Calculated properties

r²SCAN run on Na2AlSi3O8(OH) (P-1) finished: aluminum 3p occupation number per atom = 0.7, VBM-referenced center of mass of the occupied Al 3p partial DOS = -3.56 eV, hydrogen 1s occupation number per atom = 0.4, VBM-referenced center of mass of the occupied H 1s partial DOS = -6.05 eV, silicon 3p occupation number per atom = 0.9, VBM-referenced center of mass of the occupied Si 3p partial DOS = -4.31 eV
GGA-PBEsol run on ordered AlP0.6As0.4 (Imm2), at p = 1 GPa (remark: without LO-TO splitting) finished: highest Γ-point phonon frequency = 443 1/cm
r²SCAN run on MgInCr4Se8 (F-43m) (remark: metallic, and in good metals electrons carry most of the heat) finished: Pugh's ratio B/G = 2.76, longitudinal sound velocity = 4.35 km s⁻¹, shear sound velocity = 2.15 km s⁻¹, average sound velocity = 2.42 km s⁻¹, characteristic Debye temperature Θ = 254 K, lower limit of lattice thermal conductivity = 0.60 W/m·K
r2SCAN+rVV10 run on Ba3As4 (Fdd2) finished: C11 = 60.1 GPa, C12 = 26.4 GPa, C13 = 20.8 GPa, C22 = 58.9 GPa, C23 = 25.5 GPa, C33 = 70.7 GPa